vdW-DF3-opt2 run on Ti4C2PSe in P-6m2 finished: near-Fermi-level density of states (DOS, window half-width ≈ 0.2 eV) = 0.414 states/eV per atom